DFT results

We ran r2SCAN on Ni5Ga3Ge2 [Cmcm, #63] and found that its average Bader volume of Ni is 11.7 Å3, its average Bader volume of Ga is 13.3 Å3 and its average Bader volume of Ge is 14.7 Å3.
When MnCu6Zn5 [Immm, #71] is calculated with r2SCAN, the average Bader volume of Mn is 11.7 Å3, the average Bader volume of Cu is 13.0 Å3 and the average Bader volume of Zn is 12.3 Å3.